Simulation summary

* In₄As₃N (space group Pm3̄m): DFT (PBEsol) volume of the unit cell 163.3 Å³, number of formula units Z 1
* A15 Zr₃Au (space group Pm3̄n): PET-OMATPES (a learned potential that was trained on r2SCAN), at its own relaxed structure and not DFT's unit cell volume (8 atoms) 167.2 Å³
* TbPtGe (space group Imm2): DFT (PBE) unit-cell volume 713.9 Å³, number of atoms in the cell 36
* Ag2CoCl6 (space group P21/c): r2SCAN+U unit cell volume 426.2 Å³, number of formula units Z 2
* Sc6Ag4AlIn (space group I4/mmm): PET-OMat-S (machine-learned potential) unit cell volume 495.3 Å³, number of formula units Z 2
* MgTi₂C (space group R3m): HISS conventional cell volume (hexagonal axes) 181.6 Å³, number of formula units Z 3, volume per atom 15.13 Å³
* Cd3MnS3Se (space group P4/mmm): r2SCAN meta-GGA (remark: not the ground state) unit-cell volume 163.9 Å³, number of atoms in the cell 8
* SrCdHf₂O₆ (space group Pmc2₁): r2SCAN meta-GGA volume of the unit cell 260.8 Å³, number of formula units Z 2